First-principles data

Compound & observed & Functional & Remark & Refractive index & Birefringence \\
\hline
X2-yttrium monosilicate & refractive index = 1.785 (single crystal, at 633 nm, printed as n_xy) & revPBE+D3 & of the electrons alone, at long wavelengths & 1.87 & 0.0300 \\
CsCl-type thallous chloride & refractive index = 2.198 (at 750 nm, 298 K) & PBE0 & of the electrons alone, at long wavelengths & 2.14 & 0.000 \\